Calculated properties

Q: What does r2SCAN+U give for PbFeGaO4 (space group C2, no. 5)?
A: The energy change from FM to the most stable non-FM ordering is -224 meV per magnetic atom.

Task: estimate the r2SCAN+U result for SrCrO2 (space group Amm2, no. 38).
Answer: energy change from FM to the most stable non-FM ordering -244.6 meV per magnetic atom

Q: What does r2SCAN+rVV10 give for MnS2 (space group R-3m, no. 166) (remark: the magnetic order is undecided)?
A: The energy change from FM to the most stable non-FM ordering is 0.0 meV per magnetic atom.

Task: estimate the r2SCAN+rVV10 result for La2MnVO6 (space group R-3).
Answer: energy change from FM to the most stable non-FM ordering 6.3 meV per magnetic atom

Q: What does r2SCAN give for MnRhIr2Si2 (space group Pm, no. 6)?
A: The energy change from FM to the most stable non-FM ordering is -25 meV per magnetic atom.

Q: What does r2SCAN+U+rVV10 give for CsTlCr2Cl6 (space group Cc, no. 9)?
A: The energy change from FM to the most stable non-FM ordering is -18 meV per magnetic atom.

Q: What does r2SCAN+U+rVV10 give for CrVTeBr3 (space group Pm, no. 6) (remark: the magnetic order is undecided)?
A: The energy change from FM to the most stable non-FM ordering is 1 meV per magnetic atom.

Task: estimate the r2SCAN+rVV10 result for CuCl4 (space group P2_1/c, no. 14) (remark: the magnetic order is undecided).
Answer: energy change from FM to the most stable non-FM ordering 0.0 meV per magnetic atom

Task: estimate the r2SCAN result for ScMg3 (space group P4/nmm, no. 129) (remark: the magnetic order is undecided).
Answer: energy change from FM to the most stable non-FM ordering 1 meV per magnetic atom

Q: What does r2SCAN+rVV10 give for MnTe (space group Pnma, no. 62)?
A: The energy change from FM to the most stable non-FM ordering is -196 meV per magnetic atom.

Q: What does r2SCAN+U give for Rb2MnBr6 (space group Fm-3m, no. 225)?
A: The energy change from FM to the most stable non-FM ordering is -5.2 meV per magnetic atom.

Task: estimate the r2SCAN+U result for MnTcO3 (space group R3c, no. 161).
Answer: energy change from FM to the most stable non-FM ordering -166 meV per magnetic atom

Q: What does r2SCAN+U give for β-MnO2?
A: The energy change from FM to the most stable non-FM ordering is -30.3 meV per magnetic atom.

Q: What does r2SCAN give for LiFeAs (space group P-62m, no. 189)?
A: The energy change from FM to the most stable non-FM ordering is -223 meV per magnetic atom.

Task: estimate the r2SCAN result for LiGdSiS4 (space group I-4, no. 82).
Answer: energy change from FM to the most stable non-FM ordering -3 meV per magnetic atom

Q: What does r2SCAN+rVV10 give for BaMnCuP2 (space group I-4m2, no. 119)?
A: The energy change from FM to the most stable non-FM ordering is 46 meV per magnetic atom.

Q: What does r2SCAN+U give for FeTiO3 (space group P1, no. 1) (remark: the magnetic order is undecided)?
A: The energy change from FM to the most stable non-FM ordering is -22 meV per magnetic atom.